B2AsP (space group P-4m2), (100) surface, ending in BAs over BP and, on the other side, ending in BP over BAs; r2SCAN; surface energy γ̄ (mean of top and bottom surfaces) 1.80 J/m²; lowest empty surface level below the bottom of the conduction band 0.85 eV; mean tensile surface stress τ (in-plane average) 0.1 N/m
(001) Os2YbSi2 surface (space group I4/mmm, #139), Yb-terminated, with Si beneath and, on the other side, Si-terminated, with 2 Os beneath; r2SCAN; surface energy γ̄ (mean of top and bottom surfaces) 1.64 J/m²; mean tensile surface stress τ (in-plane average) 0.0 N/m
SrPd2Al9 (space group I41/amd), (110) surface, ending in SrAl over 2 Al and, on the other side, ending in 2 Al over 2 Al and 2 Pd; r2SCAN; surface energy γ̄ (mean of top and bottom surfaces) 1.02 J/m²; mean tensile surface stress τ (in-plane average) 1.9 N/m
(110) Ga4Ti2Zr surface (space group I4/mmm, #139), Ga-terminated, with 2 Ti beneath and, on the other side, ZrGa2-terminated, with Ga beneath; r2SCAN; surface energy γ̄ (mean of top and bottom surfaces) 1.79 J/m²; mean tensile surface stress τ (in-plane average) 2.6 N/m
ZrNb5 (space group Cmmm), (110) surface, ending in Zr over Nb and, on the other side, ending in Nb over Nb and Nb; r2SCAN; surface energy γ̄ (mean of top and bottom surfaces) 2.25 J/m²; mean tensile surface stress τ (in-plane average) 2.3 N/m
(111) B2 FeTi surface, Fe-terminated, with Ti beneath and, on the other side, Ti-terminated, with Fe beneath; r2SCAN; surface energy γ̄ (mean of top and bottom surfaces) 3.32 J/m²; mean tensile surface stress τ (in-plane average) 2.3 N/m
Sr3CaIr2O9 (space group P21/c), (101) surface, ending in half a plane of O over Sr2O0.5 (out of Sr3O) and O and, on the other side, ending in SrO0.5 (out of Sr3O) over half a plane of O and 3 O; r2SCAN; surface energy γ̄ (mean of top and bottom surfaces) 1.18 J/m²; mean tensile surface stress τ (in-plane average) 0.6 N/m
(100) ZnP2O6 surface (space group Cc, #9), terminated by a half-occupied layer of O, with O and 2 P beneath and, on the other side, O-terminated, with O, a half-occupied layer of O and P beneath; r2SCAN; surface energy γ̄ (mean of top and bottom surfaces) 0.75 J/m²; offset of occupied surface levels above the VB edge 1.46 eV; mean tensile surface stress τ (in-plane average) 0.0 N/m
Bi6MgO8(SO4)2 (space group C2), (001) surface, ending in half a plane of O over O; r2SCAN; surface energy γ̄ (mean of top and bottom surfaces) 0.61 J/m²; mean tensile surface stress τ (in-plane average) 0.1 N/m
(110) G-phase Al16Co7Ti6 surface, terminated by 2 Al, with 2 Ti beneath and, on the other side, Ti2Co3Al8-terminated, with 2 Al beneath; r2SCAN; surface energy γ̄ (mean of top and bottom surfaces) 2.03 J/m²; mean tensile surface stress τ (in-plane average) 1.9 N/m
(10-10) ordered Mg0.125Zn0.875O surface (space group P3m1, #156), Zn2O2-terminated, with MgZnO2 beneath and, on the other side, Zn2O2-terminated, with Zn2O2 and MgZnO2 beneath; r2SCAN; surface energy γ̄ (mean of top and bottom surfaces) 1.13 J/m²; offset of occupied surface levels above the VB edge 0.40 eV; mean tensile surface stress τ (in-plane average) -1.5 N/m
(010) Al2Sr5As6 surface (space group Pbam, #55), Sr-terminated, with Sr and As beneath and, on the other side, Sr-terminated, with As beneath; r2SCAN+rVV10; surface energy γ̄ (mean of top and bottom surfaces) 0.94 J/m²; mean tensile surface stress τ (in-plane average) -0.2 N/m
CrPdP (space group P-62m), (11-21) surface, ending in 2 P over 2 Cr and, on the other side, ending in P over Pd; r2SCAN; surface energy γ̄ (mean of top and bottom surfaces) 1.14 J/m²; mean tensile surface stress τ (in-plane average) 1.8 N/m
(100) Ru4Y3Ge13 surface (space group Pm-3n, #223), Y2Ge5-terminated, with 2 Ge beneath and, on the other side, terminated by 2 Ge, with 2 Ge and YRu4 beneath; r2SCAN; surface energy γ̄ (mean of top and bottom surfaces) 1.25 J/m²; mean tensile surface stress τ (in-plane average) 0.9 N/m
(100) Sc2MnS4 surface (space group Fd-3m, #227), terminated by a half-occupied layer of Mn, with Sc2S4 beneath; r2SCAN; surface energy γ̄ (mean of top and bottom surfaces) 0.62 J/m²; offset of occupied surface levels above the VB edge 0.19 eV; mean tensile surface stress τ (in-plane average) 1.3 N/m
Ba8Pt3P (space group R-3m), (10-17) surface, ending in 2 Ba over 2 Ba and, on the other side, ending in 2 Ba over PtP and 2 Ba; r2SCAN+rVV10; surface energy γ̄ (mean of top and bottom surfaces) 0.43 J/m²; mean tensile surface stress τ (in-plane average) 0.1 N/m
(10-1) Ag3PO4 surface (space group C2/c, #15), terminated by a half-occupied layer of Ag, with O beneath; r2SCAN; surface energy γ̄ (mean of top and bottom surfaces) 0.48 J/m²; mean tensile surface stress τ (in-plane average) 0.0 N/m
(001) Ag2LaSi2 surface (space group I4/mmm, #139), terminated by 2 Ag, with Si beneath and, on the other side, Si-terminated, with La beneath; r2SCAN; surface energy γ̄ (mean of top and bottom surfaces) 1.30 J/m²; mean tensile surface stress τ (in-plane average) 0.7 N/m
Ga-1212 (GaCu2PrSr2O7), (611) face, O-terminated, with 2 O, O and O beneath and, on the other side, terminated by 2 O, with 3 O beneath; r2SCAN; surface energy γ̄ (mean of top and bottom surfaces) 1.09 J/m²; mean tensile surface stress τ (in-plane average) 0.9 N/m
(100) PtScGe surface (space group Pnma, #62), terminated by 2 Sc, with PtGe beneath and, on the other side, PtGe-terminated, with PtGe beneath; r2SCAN; surface energy γ̄ (mean of top and bottom surfaces) 1.63 J/m²; mean tensile surface stress τ (in-plane average) 0.6 N/m
(001) ZnCuPt2 surface (space group I4/mmm, #139), terminated by 2 Pt, with CuZn beneath and, on the other side, CuZn-terminated, with 2 Pt beneath; r2SCAN; surface energy γ̄ (mean of top and bottom surfaces) 2.01 J/m²; mean tensile surface stress τ (in-plane average) 2.2 N/m
(010) Pt2Fe surface (space group Cmcm, #63), Pt-terminated, with Pt beneath and, on the other side, Fe-terminated, with Pt beneath; r2SCAN; surface energy γ̄ (mean of top and bottom surfaces) 2.12 J/m²; mean tensile surface stress τ (in-plane average) 2.7 N/m
(001) Ni2SrGe2 surface (space group I4/mmm, #139), Ge-terminated, with 2 Ni beneath and, on the other side, Sr-terminated, with Ge beneath; r2SCAN; surface energy γ̄ (mean of top and bottom surfaces) 1.08 J/m²; mean tensile surface stress τ (in-plane average) 0.6 N/m
MgZnSi2P4 (space group I-4), (101) surface, ending in half a plane of P over Zn and, on the other side, ending in half a plane of P over Mg; r2SCAN; surface energy γ̄ (mean of top and bottom surfaces) 1.17 J/m²; mean tensile surface stress τ (in-plane average) 1.5 N/m